Computed values

We ran the learned potential PET-OMATPES, at its own relaxed structure and not DFT's on orthorhombic CeScH6 (cerium scandium hydride) [Pmm2, no. 25] and found that its volume in a learned potential, at its own relaxed structure is 8.48 Å³ per atom, its formation energy in a learned potential, at its own relaxed structures is -0.542 eV per atom and its energy above rivals in a learned potential, at its own relaxed structures is 74 meV per atom.